{"formula": "rhombohedral Y2C(10-14)/orthorhombic NiGe(001) interface", "xc": "r2SCAN+rVV10", "work of separation [J/m²]": 2.95, "shortest distance across [Å]": 1.91, "contact potential [eV]": -1.68}
{"formula": "F-43m ZnSe(100) on P4/nmm ThOTe(001), fit 2", "xc": "r2SCAN+rVV10", "work of separation [J/m²]": 0.520, "shortest distance across [Å]": 2.88, "interface dipole [eV]": 0.345}
{"formula": "orthorhombic MgSiN2(010)/orthorhombic FeP2(010) interface", "xc": "r2SCAN+rVV10", "work of separation [J/m²]": 1.96, "shortest distance across [Å]": 1.69, "interface dipole [eV]": -1.71}
{"formula": "rhombohedral CdCl2(0001)/tetragonal AlGaAs2(112) [zincblende (110)] interface", "xc": "r2SCAN+rVV10", "work of separation [J/m²]": 0.177, "shortest distance across [Å]": 3.58, "interface dipole [eV]": -0.0421}
{"formula": "cubic MgPd(110)/orthorhombic Bi2SiO5(110) interface", "xc": "r2SCAN+rVV10", "remark": "this method failed a lab check: work of separation", "work of separation [J/m²]": 1.81}
{"formula": "cubic Co2MnSi(110)/tetragonal Ga2AsP(100) [zincblende (110)] interface", "xc": "r2SCAN+rVV10", "remark": "this method failed a lab check: work of separation", "work of separation [J/m²]": 2.56}
{"formula": "hexagonal WSe2(0001)/rhombohedral MgPSe3(0001) interface", "xc": "r2SCAN+rVV10", "work of separation [J/m²]": 0.28, "shortest distance across [Å]": 3.63, "interface dipole [eV]": 0.00}
{"formula": "tetragonal ZnGeP2(110)/cubic GaP(110) interface", "xc": "r2SCAN+rVV10", "work of separation [J/m²]": 2.04, "shortest distance across [Å]": 2.33, "interface dipole [eV]": 0.0729}
{"formula": "tetragonal FeGa3(111)/orthorhombic MgB4(100) interface", "xc": "r2SCAN+rVV10", "work of separation [J/m²]": 1.81, "shortest distance across [Å]": 2.05}
{"formula": "hexagonal Hf2S(0001)/hexagonal Ru(10-10) interface", "xc": "r2SCAN+rVV10", "work of separation [J/m²]": 5.51, "shortest distance across [Å]": 2.42, "contact potential [eV]": -0.455}
{"formula": "orthorhombic Pt3Ge2(001)/hexagonal SrCuAs(0001) interface", "xc": "r2SCAN+rVV10", "remark": "this method failed a lab check: work of separation", "work of separation [J/m²]": 1.42}
{"formula": "GaSe(0001) [P6_3/mmc]/tetragonal CaHCl(001) interface", "xc": "r2SCAN+rVV10", "work of separation [J/m²]": 0.18, "shortest distance across [Å]": 3.53, "interface dipole [eV]": 0.05}
{"formula": "tetragonal AgInSe2(101)/trigonal BaZnO2(10-10) interface", "xc": "r2SCAN+rVV10", "work of separation [J/m²]": 1.20, "shortest distance across [Å]": 2.02, "interface dipole [eV]": 1.36}
{"formula": "rhombohedral Ga7Te10(01-12)/cubic CdSe(110) interface", "xc": "r2SCAN+rVV10", "work of separation [J/m²]": 0.417, "shortest distance across [Å]": 2.44, "interface dipole [eV]": 0.243}
{"formula": "cubic BaTe(100)/hexagonal CdSe(10-10) interface", "xc": "r2SCAN+rVV10", "work of separation [J/m²]": 0.44, "shortest distance across [Å]": 2.84, "interface dipole [eV]": -1.14}
{"formula": "half-Heusler LiZnN(110)/cubic AlP(110) interface", "xc": "r2SCAN+rVV10", "work of separation [J/m²]": 1.41, "shortest distance across [Å]": 1.75, "interface dipole [eV]": -2.12}